DFT results

Formula, Symmetry, Theory, Result
ScPd2Cu2, C2/m, r²SCAN, interband ε2 at 3 eV 13; interband ε2 at 5 eV 7.2
hexagonal La₃Ni₂Ga₃, "P6̄2m, No. 189", r²SCAN, interband ε2 at 0.5 eV 64; interband ε2 at 0.75 eV 52; interband ε2 at 1 eV 52; interband ε2 at 1.25 eV 42; interband ε2 at 1.5 eV 32; interband ε2 at 2 eV 17
hexagonal YNiP, "P6₃/mmc, No. 194", r²SCAN, interband ε2 at 3 eV 6.8; interband ε2 at 5 eV 9.1
monoclinic Ta₅Nb₄Pd₂, "C2/m, No. 12", r²SCAN, interband ε2 at 0.5 eV 129; interband ε2 at 0.75 eV 90; interband ε2 at 1 eV 63; interband ε2 at 1.25 eV 47; interband ε2 at 1.5 eV 36; interband ε2 at 2 eV 26
orthorhombic ScHf₂Ni₄Ge₄, "Immm, No. 71", r²SCAN, interband ε2 at 0.5 eV 28; interband ε2 at 0.75 eV 25; interband ε2 at 1 eV 22; interband ε2 at 1.25 eV 24; interband ε2 at 1.5 eV 22; interband ε2 at 2 eV 19
Rh5Ga6, Immm, r²SCAN, interband ε2 at 0.5 eV 56; interband ε2 at 0.75 eV 23; interband ε2 at 1 eV 19; interband ε2 at 1.25 eV 25; interband ε2 at 1.5 eV 24; interband ε2 at 2 eV 16
Cu2AgZn2Ga2, C2/m, r²SCAN, interband ε2 at 0.5 eV 118; interband ε2 at 0.75 eV 78; interband ε2 at 1 eV 43; interband ε2 at 1.25 eV 31; interband ε2 at 1.5 eV 20; interband ε2 at 2 eV 16
orthorhombic MoCoB, "Pnma, No. 62", r²SCAN, interband ε2 at 3 eV 23; interband ε2 at 5 eV 14
orthorhombic Sc₆CuC₄, "Cmcm, No. 63", r²SCAN, interband ε2 at 0.5 eV 11; interband ε2 at 0.75 eV 18; interband ε2 at 1 eV 21; interband ε2 at 1.25 eV 18; interband ε2 at 1.5 eV 15; interband ε2 at 2 eV 15
cubic TaMn₄Ir, "F4̄3m, No. 216", r²SCAN, interband ε2 at 3 eV 20; interband ε2 at 5 eV 12
tetragonal Li₄Ir₂GaSi, "P4̄m2, No. 115", r²SCAN, interband ε2 at 3 eV 9.6; interband ε2 at 5 eV 3.1
orthorhombic CoGe₂, "Pnnm, No. 58", r²SCAN, interband ε2 at 3 eV 23; interband ε2 at 5 eV 12
hexagonal CaYPd₄Ga₂, "P6̄m2, No. 187", r²SCAN, interband ε2 at 3 eV 7.0; interband ε2 at 5 eV 5.3
orthorhombic Y₄GeCSb, "Cmcm, No. 63", r²SCAN, interband ε2 at 3 eV 12; interband ε2 at 5 eV 8.4
tetragonal Mn₇GeN₂, "P4/mmm, No. 123", r²SCAN, interband ε2 at 3 eV 12; interband ε2 at 5 eV 8.3
La2PdSi2, C2/m, r²SCAN, interband ε2 at 3 eV 11; interband ε2 at 5 eV 8.5
MgZnSn2, P4/mmm, r²SCAN, interband ε2 at 0.5 eV 102; interband ε2 at 0.75 eV 48; interband ε2 at 1 eV 38; interband ε2 at 1.25 eV 23; interband ε2 at 1.5 eV 25; interband ε2 at 2 eV 17
monoclinic Sc₃Ni₂Sn₄, "C2/m, No. 12", r²SCAN, interband ε2 at 0.5 eV 37; interband ε2 at 0.75 eV 33; interband ε2 at 1 eV 25; interband ε2 at 1.25 eV 25; interband ε2 at 1.5 eV 20; interband ε2 at 2 eV 18
Rh3Au2In8, Cmmm, r²SCAN, interband ε2 at 0.5 eV 78; interband ε2 at 0.75 eV 52; interband ε2 at 1 eV 37; interband ε2 at 1.25 eV 26; interband ε2 at 1.5 eV 21; interband ε2 at 2 eV 14
UHfN2, R-3m, r²SCAN, interband ε2 at 3 eV 7.6; interband ε2 at 5 eV 5.7
rhombohedral Sc₃Ni₈Ga, "R3m, No. 160", r²SCAN, interband ε2 at 0.5 eV 83; interband ε2 at 0.75 eV 45; interband ε2 at 1 eV 44; interband ε2 at 1.25 eV 44; interband ε2 at 1.5 eV 36; interband ε2 at 2 eV 19
Ni3ZnSi2, P6/mmm, r²SCAN, interband ε2 at 0.5 eV 22; interband ε2 at 0.75 eV 21; interband ε2 at 1 eV 24; interband ε2 at 1.25 eV 28; interband ε2 at 1.5 eV 28; interband ε2 at 2 eV 20
rhombohedral Ca₃PdPt₆B₂, "R3̄m, No. 166", r²SCAN, interband ε2 at 0.5 eV 44; interband ε2 at 0.75 eV 44; interband ε2 at 1 eV 45; interband ε2 at 1.25 eV 41; interband ε2 at 1.5 eV 35; interband ε2 at 2 eV 16
rhombohedral Y₃C₂, "R3̄c, No. 167", r²SCAN, interband ε2 at 0.5 eV 10; interband ε2 at 0.75 eV 8.5; interband ε2 at 1 eV 12; interband ε2 at 1.25 eV 12; interband ε2 at 1.5 eV 15; interband ε2 at 2 eV 12
orthorhombic La₃Ir₂Ge₃, "Cmcm, No. 63", r²SCAN, interband ε2 at 0.5 eV 60; interband ε2 at 0.75 eV 40; interband ε2 at 1 eV 30; interband ε2 at 1.25 eV 22; interband ε2 at 1.5 eV 16; interband ε2 at 2 eV 15
hexagonal YPt₂Zn₃, "P6/mmm, No. 191", r²SCAN, interband ε2 at 3 eV 6.6; interband ε2 at 5 eV 9.1
rhombohedral Fe₃Co₂, "R3̄m, No. 166", r²SCAN, interband ε2 at 0.5 eV 21; interband ε2 at 0.75 eV 19; interband ε2 at 1 eV 18; interband ε2 at 1.25 eV 17; interband ε2 at 1.5 eV 18; interband ε2 at 2 eV 15
tetragonal Mg₂NiIn, "P4/mmm, No. 123", r²SCAN, interband ε2 at 0.5 eV 65; interband ε2 at 0.75 eV 88; interband ε2 at 1 eV 41; interband ε2 at 1.25 eV 30; interband ε2 at 1.5 eV 26; interband ε2 at 2 eV 18
orthorhombic Sr₅CaAg₆, "Immm, No. 71", r²SCAN, interband ε2 at 3 eV 5.5; interband ε2 at 5 eV 3.2
triclinic Tl₃(SeH)₄, "P1̄, No. 2", r2SCAN+rVV10, interband ε2 at 3 eV 4.1; interband ε2 at 5 eV 6.4
hexagonal IrPtZn₄Ge₂, "P6̄m2, No. 187", r²SCAN, interband ε2 at 3 eV 14; interband ε2 at 5 eV 10
TmIrGe, Pnma, r²SCAN, interband ε2 at 3 eV 13; interband ε2 at 5 eV 9.3